First-principles data

## orthorhombic Cu2GeSe3 in Imm2
r2SCAN results
unit cell volume (12 atoms): 258.8 Å³
volume per atom: 21.57 Å³

## TiNbAlC in P6̄m2
PBEsol results
unit-cell volume (8 atoms): 111.3 Å³

## In₄NPAs₂ in P4̄m2
r2SCAN results
cell volume V: 192.3 Å³
number of formula units Z: 1

## Sr2Ni2In3Sn3 in C2
r2SCAN results
cell volume: 488.2 Å³
number of atoms in the cell: 20